Calculated properties

| crystal | symmetry | system | functional | AMSET-calculated electron mobility μe at room temperature [cm²/Vs] | AMSET-calculated n-type mobility at room temperature along the axis with the second-highest mobility [cm²/Vs] | fraction of electron scattering due to polar phonons in the pure crystal at room temperature [%] | polar optical phonon scattering rate of electrons in the pure crystal at room temperature [per ps] | AMSET carrier mobility at an n-type doping level of 10¹⁹ cm⁻³ and T = 300 K [cm²/Vs] | σ (AMSET, ne = 10¹⁹ cm⁻³, T = 300 K) [S/cm] |
|---|---|---|---|---|---|---|---|---|---|
| WPdCu2Te4 | P-42m, no. 111 | temperature: 300, bands: hse06, carriers: electrons, doping: 19 | AMSET (r2SCAN's bands fitted to HSE06's, with spin-orbit coupling) | 36 | 42 | 67 | 23.3 | 25 | 41 |
| Mg2GeO4 | Pnma | temperature: 300, bands: hse06, carriers: electrons, doping: 19 | AMSET (r2SCAN's bands fitted to HSE06's, with spin-orbit coupling) | 148 | 144 | 98 | 29.2 | 81 | 130 |